First-principles data

[r2SCAN+rVV10] K2Li2SrP2 (potassium lithium strontium phosphide) (space group R-3m, #166): density = 2.32 g/cm³, cohesive energy = 2.76 eV/atom
[r²SCAN] halite (sodium chloride): density = 2.20 g/cm³, energy above competing phases = -504 meV/atom, cohesive energy = 3.28 eV/atom [lab value: density = 2.164 g/cm³ (rocksalt, single crystal), cohesive energy = 153 kcal/mol]
[r²SCAN] SrGe(BO3)2 (space group R-3, #148): density = 4.26 g/cm³, energy above competing phases = 14 meV/atom, cohesive energy = 6.10 eV/atom
[r²SCAN] BaW2P2 (barium tungsten phosphide) (space group P-6m2, #187): density = 7.50 g/cm³, cohesive energy = 5.54 eV/atom, states at Fermi level = 0.29 per eV per atom